First-principles data

Calculations on Pb2BaSb2 (R-3m, No. 166) with r²SCAN+rVV10 yield a volume of the conventional unit cell (hexagonal axes) of 544.7 Å³ and a number of atoms in the cell of 15. Calculations on tricalcium aluminate (R3c, No. 161) with DFT-r2SCAN yield a volume of the conventional unit cell (hexagonal axes, Z = 18) of 2671 Å³. Calculations on IrCuF6 (R-3, No. 148) with r²SCAN+rVV10 yield a volume of the conventional unit cell (hexagonal axes, Z = 3) of 281.8 Å³. Calculations on Lu3Ir3Ga8 (Immm) with DFT-r2SCAN yield a volume of the conventional unit cell (Z = 2) of 487.8 Å³. With r²SCAN+U, we obtain for ArFeF4 (P21/c) a volume of the conventional unit cell (12 atoms) of 212.6 Å³. With DFT-r2SCAN, we obtain for Be3ScN3 (P63/mmc) a volume of the conventional unit cell (Z = 2) of 113.7 Å³. With PET-OMat-S (machine-learned potential), we obtain for In2CuAgSe4 (I-4, No. 82) a volume of the conventional unit cell (Z = 2) of 433.7 Å³ and a volume per atom of 27.11 Å³. With DFT-r2SCAN, we obtain for IrSe2 (Pnma) a volume of the conventional unit cell (24 atoms) of 476.4 Å³.